Simulation summary

formula; space group; method; result
LaCuOTe; P4/nmm; vdW-DF2; "cell volume V (Z = 2) 181.5 Å³; volume per atom 22.69 Å³"
AuZnAs (gold zinc arsenide); #111; MACE-MPA-0 (machine-learned potential); unit cell volume (Z = 4) 241.5 Å³